Simulation summary

Within r²SCAN+rVV10, Cu2ZnIn2S5 (C2221, no. 20) is found to have a unit cell volume of 824.4 Å³ and a number of atoms in the cell of 40.
Within GGA-PBEsol, CaSrZr2O6 (Amm2) is found to have a unit-cell volume of 282.3 Å³, a number of formula units Z of 2 and a volume per atom of 14.12 Å³.
Within r²SCAN+SOC, vacancy-ordered double perovskite Cs2HfBr6 (Fm-3m, no. 225) is found to have a cell volume (36 atoms) of 1321 Å³ and a volume per atom of 36.70 Å³.
Within r²SCAN, Gd2GeWO8 (I-4, no. 82) is found to have a unit cell volume of 296.4 Å³ and a number of formula units Z of 2.
Within r²SCAN+U, Co3Fe6Ga3O16 (Pm, no. 6) is found to have a unit cell volume (28 atoms) of 297.1 Å³ and a volume per atom of 10.61 Å³.
Within r²SCAN, Ni3Si2Ge2 (Cm, no. 8) is found to have a unit-cell volume of 189.5 Å³ and a number of atoms in the cell of 14.
Sn3Si2GeC6 (Cm, no. 8) was studied in GGA-PBE, where its unit cell volume equals 328.3 Å³ and its number of formula units Z equals 2.
Within GGA-PBEsol, BiMnO3 (Pnma) is found to have a cell volume V (Z = 4) of 233.7 Å³.
MgAl2SiAs4 (I-42m, no. 121) was studied in r²SCAN, where its unit-cell volume (16 atoms) equals 370.1 Å³.
Within r²SCAN, B2NP (Pmn21, no. 31) is found to have a unit-cell volume of 69.20 Å³ and a number of atoms in the cell of 8.
Within r²SCAN+rVV10, Cd5TeS4 (I-4m2, no. 119) is found to have a volume of the unit cell of 535.0 Å³ and a number of atoms in the cell of 20.
Within LDA, SnCdO2 (P4mm, no. 99) is found to have a conventional cell volume of 64.42 Å³, a number of atoms in the cell of 4 and a volume per atom of 16.10 Å³.
Within r²SCAN, Na2SiOTe2 (P21, no. 4) is found to have a conventional cell volume (Z = 2) of 316.9 Å³.
SrAlSbO4 (P-1) was studied in r²SCAN, where its unit-cell volume (Z = 4) equals 416.9 Å³.
Within GGA-PBE, Ga2PAs (Cm, no. 8) is found to have a cell volume V (16 atoms) of 355.6 Å³.
KSbBr4 (C2/m, no. 12) was studied in r²SCAN+D3(BJ), where its cell volume equals 415.9 Å³ and its number of atoms in the cell equals 12.
Ca3GeSe2S2 (P21) was studied in r²SCAN+rVV10, where its conventional cell volume (16 atoms) equals 388.8 Å³.
Within r²SCAN, Cr2PdAu6 (C2/m) is found to have a unit cell volume of 300.2 Å³ and a number of formula units Z of 2.
Zr3Au2In (P4/mmm, no. 123) was studied in PET-OMAD-S (machine-learned potential), where its unit-cell volume equals 118.0 Å³, its number of formula units Z equals 1 and its volume per atom equals 19.66 Å³.
Within r²SCAN, Ni3Au6Sn2Bi (P3m1, no. 156) is found to have a unit cell volume (Z = 1) of 222.8 Å³.
HgSO4 (Pmn21, no. 31) was studied in HSE, where its volume of the conventional unit cell equals 158.0 Å³, its number of atoms in the cell equals 12 and its volume per atom equals 13.17 Å³.
Ge3Te2Se (Pnma, no. 62) was studied in r²SCAN+rVV10, where its unit cell volume (24 atoms) equals 644.9 Å³.
YNiGa4 (Cmcm, no. 63) was studied in r²SCAN, where its conventional cell volume equals 403.4 Å³ and its number of atoms in the cell equals 24.
Within MACE-MPA-0 (a learned potential that was trained on PBE), at its own relaxed structure and not DFT's, Heusler Co2FeGe (Fm-3m) is found to have a unit cell volume of 188.5 Å³ and a number of formula units Z of 4.